When Bi3FeO (Pm-3m) is calculated with r2SCAN (remark: not the ground state; doubtful), the magnetic moment is 2.58 μB per formula unit.

We ran HSE12s on Mo2Se8VZr (Pmm2, #25) (remark: another spin order may be lower) and found that its magnetic moment is 1.28 μB per formula unit.

When Nb2O3 (C2/c, #15) is calculated with r2SCAN, the magnetic moment is 0.00 μB per formula unit.

When Y2CuN (Cmcm) is calculated with r2SCAN, the magnetic moment is 0.3 μB per formula unit.

We ran HSE06+D3 on Cu2Rb2STe (Pmma, #51) and found that its magnetic moment is 0.00 μB per formula unit.

When Co4NiPt (P6/mmm, #191) is calculated with PBEsol, the magnetic moment is 8.00 μB per formula unit.

We ran r2SCAN on Sc5Ni2Sn (I4/mcm) (remark: the magnetic order is undecided) and found that its magnetic moment is 0.33 μB per formula unit.

We ran r²SCAN+rVV10 on CoGaSb3Sn2 (Pmn2_1, #31) and found that its magnetic moment is 0.00 μB per formula unit.

When F2Pd (Im-3m, #229) is calculated with r2SCAN, the magnetic moment is 0.00 μB per formula unit.

We ran r2SCAN on Co2Fe3MnSiSn (P-4m2, #115) (remark: another spin order may be lower) and found that its magnetic moment is 9.99 μB per formula unit.

When Mo3Nb4Ti (Im-3m, #229) is calculated with r2SCAN, the magnetic moment is 0.00 μB per formula unit.

When RhSnTi (F-43m, #216) is calculated with r²SCAN+rVV10, the magnetic moment is 0.98 μB per formula unit.